{"compound": "TaNb5P6 (tantalum niobium phosphide)", "space_group": "Amm2", "method": "PET-MAD-S 1.6 (machine-learned potential)", "volume of the conventional unit cell (Z = 2) [Å³]": 382.3}